1. In2Rh [I4/mcm]: MACE-MPA-0 (machine-learned potential) unit cell volume 248.3 Å³, number of atoms in the cell 12
2. InTe [P-6m2]: revPBE+D3 unit cell volume 291.5 Å³, number of formula units Z 4
3. FNiO3Sr2 [P4/nmm]: r²SCAN+rVV10 unit cell volume (14 atoms) 183.7 Å³
4. BaInPo3Tl3 [Fmm2]: r²SCAN+rVV10 unit cell volume (64 atoms) 2315 Å³, volume per atom 36.17 Å³